According to PBE, the (110) surface of AlFe2Si (space group Fm-3m) (7.9 Å film) (remark: doubtful: it includes the strain energy of another functional's geometry) has a surface energy of 2.20 J/m².
At the PET-OMat-S (machine-learned potential) level, the (001) surface of orthorhombic TiNiSi (space group Pnma) (3.5 Å film) shows a surface energy of 2.18 J/m².
According to r2SCAN, the (010) surface of Ba2CuNiN2 (space group Pmmm) (no spin) has a surface energy of 0.57 J/m².
At the r2SCAN level, a Ba₂SrPt₃Sb₃(10-10) slab (space group R32) (4.5 Å thick film) (remark: doubtful: it includes the strain energy of another functional's geometry) shows a surface energy of 0.59 J/m².
According to r2SCAN, a PrNi₂Si₂(112) slab (space group I4/mmm) (nonmagnetic calculation) has a surface energy of 1.60 J/m².
According to WC, the (100) surface of Pt2GeSi (space group Pmn21) (3.6 Å film) (remark: doubtful: it includes the strain energy of another functional's geometry) has a surface energy of 1.12 J/m².
At the PBE level, a BaAu(001) slab (space group I4₁/amd) shows a surface energy of 0.32 J/m².
According to PBE, a ThS(100) slab (space group Fm-3m) has a surface energy of 0.87 J/m².
According to PBEsol, a HfTiCo₂Sb₂(11-20) slab (space group R3m) (6.3 Å thick film) has a surface energy of 2.02 J/m².
At the PBEsol level, a TaMoN₂(10-10) slab (space group P-3m1) (5.0 Å thick film) shows a surface energy of 2.18 J/m².
At the LDA level, a TiNbSi₄(010) slab (space group Amm2) (7.0 Å thick film) (remark: doubtful: it includes the strain energy of another functional's geometry) shows a surface energy of 2.16 J/m².
At the r²SCAN+rVV10 level, a TlCaI₃(021) slab (space group Cmcm) shows a surface energy of 0.26 J/m².
At the r²SCAN+rVV10 level, a KTh₄Ni₄(001) slab (space group Pmmn) (nonmagnetic calculation) shows a surface energy of 0.17 J/m².
At the EAM (force field) level, the (100) surface of W3Mo2 (space group C2/m) (19.5 Å film) shows a surface energy of 3.01 J/m².
At the PET-MAD-S 1.6 (machine-learned potential) level, the (111) surface of NiSi2 (space group Fm-3m) (18.7 Å film) shows a surface energy of 1.27 J/m².
According to PBEsol, a Zn₃SSe₂(100) slab (space group Cmc2₁) (11.7 Å thick film) has a surface energy of 0.38 J/m².
According to PET-OMat-S (machine-learned potential), a Pd₆GeSi₂(10-10) slab (space group P-62m) (22.7 Å thick film) has a surface energy of 1.33 J/m².
At the r²SCAN+rVV10 level, a Zr₂AlSb₃(001) slab (space group P-4m2) shows a surface energy of 0.95 J/m².
According to r2SCAN, a LuOs₂(111) slab (space group Fd-3m) (same facet, different termination) has a surface energy of 2.50 J/m².
At the r2SCAN level, a Hf₂PdH₂(101) slab (space group I4/mmm) shows a surface energy of 1.86 J/m².
At the r2SCAN level, a HfZr₂(10-1) slab (space group C2/m) shows a surface energy of 1.92 J/m².
According to PBEsol, a ThPd₂Si₂(114) slab (space group I4/mmm) has a surface energy of 1.73 J/m².
According to r2SCAN, a CuZnS₂(001) slab (space group P-4m2) has a surface energy of 0.64 J/m².
According to r2SCAN, a LiCaPtSn(100) slab (space group F-43m) (remark: perhaps lowered by a distortion) has a surface energy of 0.72 J/m².
According to PBE, the (100) surface of CoBe3 (space group Pm-3m) (no spin) has a surface energy of 2.36 J/m².
At the r²SCAN+D4 level, a CuKrBr(101) slab (space group P4/nmm) shows a surface energy of 0.14 J/m².
According to r2SCAN, the (101) surface of AcPdGaSi2 (space group I4mm) has a surface energy of 1.09 J/m².
According to PBE, a Cr3Si-type Mo₃Al(100) slab (same facet, different termination) has a surface energy of 2.80 J/m².
According to PBE, a B2 PdBe(101) slab (space group Pm-3m) has a surface energy of 1.63 J/m².
At the PBE level, a layered perovskite Sr₂VO₄(001) slab (12.8 Å thick film) shows a surface energy of 0.60 J/m².
According to LDA, the (110) surface of CoNiCdGe (space group P4mm) (8.0 Å film) (remark: doubtful: it includes the strain energy of another functional's geometry) has a surface energy of 1.41 J/m².
At the PBEsol level, a CoNiGeSi(100) slab (space group P2₁) (13.5 Å thick film) shows a surface energy of 1.12 J/m².